Computed values

* IrPS in P2₁3: DFT-r2SCAN cell volume V (12 atoms) 182.1 Å³, volume per atom 15.17 Å³
* NiPt₅ in P-62m: DFT-r2SCAN cell volume V (6 atoms) 88.86 Å³, volume per atom 14.81 Å³
* Ba2GeO4 in P21/m: rigid-ion Morse (force field) unit cell volume 255.9 Å³, number of atoms in the cell 14
* CuPt-ordered Ga₂PAs: r2SCAN+D4 unit cell volume (hexagonal axes) 254.5 Å³, number of atoms in the cell 12, volume per atom 21.21 Å³
* SrSb₃ in C2/m: r2SCAN+rVV10 unit-cell volume 514.2 Å³, number of atoms in the cell 16
* RhPt₅ in C2/m: DFT-HSE06 unit cell volume 178.5 Å³, number of atoms in the cell 12, volume per atom 14.87 Å³
* Mg₂Zn₃Te₅ in I-4m2: DFT-PBEsol volume of the conventional unit cell 600.4 Å³, number of formula units Z 2
* V₂ZnSn₂ in Pcc2: DFT-r2SCAN unit cell volume (Z = 8) 730.8 Å³, volume per atom 18.27 Å³
* In4Bi in P-3m1: DFT-HSE06 cell volume 140.2 Å³, number of atoms in the cell 5
* β-lithium gallate: HSE06+D3 cell volume V (Z = 4) 166.4 Å³, volume per atom 10.40 Å³
* SrPdO3 in P6322: DFT-HSE06 volume of the unit cell 151.7 Å³, number of formula units Z 2, volume per atom 15.17 Å³
* MnFe₂Co in I4/mmm: MACE-MPA-0 (machine-learned potential) unit cell volume (8 atoms) 88.68 Å³
* lead bromide iodide in Pca2₁: HSE06+D3 cell volume V (Z = 4) 413.0 Å³, volume per atom 34.42 Å³
* FeCoSi₂ in P2₁: DFT-r2SCAN cell volume 85.60 Å³, number of atoms in the cell 8, volume per atom 10.70 Å³
* lutetium niobate in P2/c: DFT-PBE cell volume V (12 atoms) 145.6 Å³
* Pb₃CdTe₃S in Pmmm: DFT-r2SCAN volume of the conventional unit cell 250.2 Å³, number of atoms in the cell 8